We ran r²SCAN+U on Sr2ScMoO6 (P21/c) and found that its isochoric heat capacity (50 K) is 36 J/(mol K), its isochoric heat capacity (100 K) is 93 J/(mol K), its isochoric heat capacity (200 K) is 166 J/(mol K), its isochoric heat capacity (298 K) is 201 J/(mol K), its isochoric heat capacity (600 K) is 235 J/(mol K) and its isochoric heat capacity (1000 K) is 244 J/(mol K).
When Au₂NiAl (#123) is calculated with r2SCAN meta-GGA, the energy above hull is 97 meV/atom, the cohesive energy is 4.01 eV/atom, the states at Fermi level is 0.46 per eV per atom, the unenhanced Sommerfeld coefficient is 4.32 mJ/(mol K²), the density is 13.52 g/cm³ and the formation energy with spin-orbit coupling is -0.266 eV/atom.
When Sc₆CoIn₂ (#189) is calculated with r2SCAN meta-GGA, the energy above hull is 32 meV/atom, the cohesive energy is 4.11 eV/atom, the states at Fermi level is 0.55 per eV per atom, the unenhanced Sommerfeld coefficient is 11.61 mJ/(mol K²) and the density is 4.65 g/cm³.
When NiTi₄S₈ (#12) is calculated with r2SCAN meta-GGA, the energy above hull is 0.0 meV/atom, the cohesive energy is 5.04 eV/atom, the states at Fermi level is 0.33 per eV per atom, the unenhanced Sommerfeld coefficient is 10.0 mJ/(mol K²) and the density is 3.67 g/cm³.
When TiAl3-type Pd₃Tl is calculated with r2SCAN meta-GGA, the energy above hull is 6 meV/atom, the cohesive energy is 3.84 eV/atom, the states at Fermi level is 0.33 per eV per atom, the unenhanced Sommerfeld coefficient is 3.16 mJ/(mol K²), the density is 13.16 g/cm³ and the formation energy with spin-orbit coupling is -0.248 eV/atom.
We ran r2SCAN meta-GGA on LaNi₉Si₂ (#141) and found that its energy above hull is 0.0 meV/atom, its cohesive energy is 5.03 eV/atom, its states at Fermi level is 0.54 per eV per atom, its unenhanced Sommerfeld coefficient is 15.1 mJ/(mol K²) and its density is 8.13 g/cm³.
We ran PBEsol+DMFT on vanadium diantimonide (VSb2) (#140) and found that its electronic heat capacity coefficient γ is 10.821 mJ/(mol K²).
We ran PET-OMAD-S (machine-learned potential) on hexagonal tungsten mononitride (WN) (#187) and found that its lowest optical phonon at the zone centre (negative if imaginary) is 461.5 cm⁻¹, its mean linear thermal expansion coefficient at 300 K is 6.295 10⁻⁶/K, its thermal expansion coefficient across the c axis at 300 K is 10.54 10⁻⁶/K, its thermal expansion coefficient along the c axis at 300 K is -2.200 10⁻⁶/K, its mean Grüneisen parameter at 300 K is 2.009 and its heat capacity at constant pressure at 300 K is 41.58 J/(mol K).
We ran r2SCAN meta-GGA on SrSc2F8 (C2/m) and found that its isochoric heat capacity (50 K) is 32 J/(mol K), its isochoric heat capacity (100 K) is 99 J/(mol K), its isochoric heat capacity (200 K) is 192 J/(mol K), its isochoric heat capacity (298 K) is 231 J/(mol K), its isochoric heat capacity (600 K) is 262 J/(mol K) and its isochoric heat capacity (1000 K) is 270 J/(mol K).
We ran r²SCAN+rVV10 on KLiHfCl₆ (#163) and found that its vibrational entropy (50 K) is 60.3 J/(mol K), its vibrational entropy (100 K) is 137.7 J/(mol K), its vibrational entropy (200 K) is 257.4 J/(mol K), its vibrational entropy (298 K) is 338.4 J/(mol K), its vibrational entropy (600 K) is 489.6 J/(mol K) and its vibrational entropy (1000 K) is 603.0 J/(mol K).
When NbCoSi (#216) is calculated with PET-OMAD-S (machine-learned potential), the lowest optical phonon at the zone centre (negative if imaginary) is 288.8 cm⁻¹, the mean linear thermal expansion coefficient at 300 K is 6.934 10⁻⁶/K, the mean Grüneisen parameter at 300 K is 1.656, the heat capacity at constant pressure at 300 K is 65.88 J/(mol K) and the entropy at 298.15 K is 67.65 J/(mol K).
When YScZnNi (#216) is calculated with PBEsol+DMFT, the electronic heat capacity coefficient γ is 6.252 mJ/(mol K²).
When PtIr (#59) is calculated with r2SCAN meta-GGA, the lowest optical phonon at the zone centre (negative if imaginary) is 86.22 cm⁻¹, the mean linear thermal expansion coefficient at 300 K is 7.526 10⁻⁶/K, the mean Grüneisen parameter at 300 K is 2.589, the heat capacity at constant pressure at 300 K is 50.58 J/(mol K) and the entropy at 298.15 K is 76.58 J/(mol K).
We ran PBEsol+DMFT on CaRu₂S₅O (#8) and found that its electronic heat capacity coefficient γ is 10.566 mJ/(mol K²).
We ran r2SCAN meta-GGA on Ni₃AuGe₆ (#166) and found that its energy above hull is 37 meV/atom, its cohesive energy is 4.19 eV/atom, its states at Fermi level is 0.32 per eV per atom, its unenhanced Sommerfeld coefficient is 7.6 mJ/(mol K²), its density is 8.56 g/cm³ and its formation energy with spin-orbit coupling is -0.123 eV/atom.
We ran r2SCAN meta-GGA on YZn₄ (#139) and found that its energy above hull is 10 meV/atom, its cohesive energy is 2.36 eV/atom, its states at Fermi level is 0.47 per eV per atom, its unenhanced Sommerfeld coefficient is 5.55 mJ/(mol K²) and its density is 6.59 g/cm³.
When Ti₆Co₁₆Si₇ (#225) is calculated with r2SCAN meta-GGA, the isochoric heat capacity (50 K) is 72 J/(mol K), the isochoric heat capacity (100 K) is 296 J/(mol K), the isochoric heat capacity (200 K) is 545 J/(mol K), the isochoric heat capacity (298 K) is 629 J/(mol K), the isochoric heat capacity (600 K) is 699 J/(mol K) and the isochoric heat capacity (1000 K) is 713 J/(mol K).
We ran PBEsol+DMFT on Ni₂Cu₇ (#71) and found that its electronic heat capacity coefficient γ is 18.441 mJ/(mol K²).
When CoPdPt (Imm2) is calculated with PBEsol+DMFT, the electronic heat capacity coefficient γ is 61.47 mJ/(mol K²).
We ran r2SCAN meta-GGA on ditantalum boride (Ta2B) (#140) and found that its energy above hull is 33 meV/atom, its cohesive energy is 7.95 eV/atom, its states at Fermi level is 0.44 per eV per atom, its unenhanced Sommerfeld coefficient is 3.09 mJ/(mol K²), its density is 15.19 g/cm³ and its formation energy with spin-orbit coupling is -0.593 eV/atom. Measurements on Ta2B (I4/mcm) find a Sommerfeld coefficient of 5.76 mJ/(mol K²) (traces of γ-TaB) and a density of 15.18 g/cm³ (C16, tetragonal, calculated from the unit cell).
When ZnAlB (#156) is calculated with r2SCAN meta-GGA, the energy above hull is 68 meV/atom, the cohesive energy is 3.72 eV/atom, the states at Fermi level is 0.18 per eV per atom, the unenhanced Sommerfeld coefficient is 1.32 mJ/(mol K²) and the density is 4.63 g/cm³.
When La₃Mg₂Pd₂Si₄ (#71) is calculated with r2SCAN meta-GGA, the energy above hull is 18 meV/atom, the cohesive energy is 4.65 eV/atom, the states at Fermi level is 0.43 per eV per atom, the unenhanced Sommerfeld coefficient is 11.2 mJ/(mol K²) and the density is 5.41 g/cm³.
When the (100) face of TiPt₇ (#139) (5.8-Å-thick slab) is calculated with PBEsol+DMFT, the electronic heat capacity coefficient γ is 20.976 mJ/(mol K²).
When columbite-type magnesium niobate (MgNb2O6) is calculated with r2SCAN meta-GGA, the vibrational entropy (50 K) is 5.4 J/(mol K), the vibrational entropy (100 K) is 28.8 J/(mol K), the vibrational entropy (200 K) is 91.8 J/(mol K), the vibrational entropy (298 K) is 151.2 J/(mol K), the vibrational entropy (600 K) is 282.6 J/(mol K) and the vibrational entropy (1000 K) is 390.6 J/(mol K).